At the r2SCAN+rVV10 shifted to the HSE06 gap level, Pr2SnI2 (P-3m1) shows a static refractive index n(0) of 4.02, an optical dielectric constant of 16.2, a refractive index at 589 nm of 2.19, a long-wavelength Δn of 1.458, an optical anisotropy Δn (589 nm) of 1.493 and a direct optical absorption onset E_onset at 1 μm⁻¹ of 0.57 eV. According to r²SCAN, zinc silicate-III has an effective mass of electrons along the crystallographic b axis of 0.37 m_0, a me* along c of 0.38 m_0 and an effective electron mass in the a direction of 0.40 m_0. According to r2SCAN+U, C2Co3O10Se2 (C2/m) (calculated at 300 K) has an a-axis phonon thermal conductivity κph of 4.9 W/(m·K), a lattice thermal conductivity κl in the b direction of 4.0 W/(m·K) and a phonon thermal conductivity parallel to c of 2.4 W/(m·K). According to r²SCAN, Ca2NbO6Ti (P21/c) has a vF (rms) of 4.09 10⁵ m/s, a ħω_p,a of 3.07 eV, a b-axis plasma energy ħω_p of 3.30 eV and a plasma frequency along the c axis of 3.13 eV. At the r2SCAN+U+rVV10 level, Ag3MnCl8 (C2/m) shows a N_4d(EF) of Ag in states/(eV·Ag atom) of 0.48, a N_3d(EF) of Mn in states/(eV·Mn atom) of 0.18 and a N_3p(EF) of Cl in states/(eV·Cl atom) of 0.38. At the DFT (HSE06) level, IInNi3O8 (R-3m) (start: HSE06) shows a HSE06 starting-point band gap for G0W0 of 2.46 eV. At the r²SCAN level, GaY6Zn5 (Cmmm) shows an E_form of -0.44 eV atom⁻¹. According to r2SCAN+U, Cu3CrF8 (C2) (remark: has imaginary modes; may be too low, without LO-TO splitting) has a maximum phonon wavenumber of 576 cm-1. At the r²SCAN level, RbS8V5 (Cm) (calculated at 300 K) shows a lattice thermal conductivity along the a axis within a single 100 nm grain of 1.8 W/(m·K), a κL ∥ b (within one 100 nm grain) of 5.2 W/(m·K) and a κL along c in a single 100 nm grain of 1.6 W/(m·K). At the r2SCAN+U level, Ba2Fe7O18 (P-1) shows a compression modulus of 123 GPa. At the r²SCAN level, GaOPSr (P63mc) shows a principal component of the electric field gradient at the strontium site of 7.74 ×10²¹ V/m², a ηQ(Sr) of 0.00, a magnitude of the Sr quadrupole coupling constant of 57.1 MHz, a position of the highest-frequency peak in the strontium NQR spectrum of 9.52 MHz, a principal component of the electric field gradient at the gallium site of -3.40 ×10²¹ V/m² and a ηQ(Ga) of 0.00. According to HSE, LaLuCu2O4 (P-3m1) has an average volume per atom of 16.5 Å3/atom.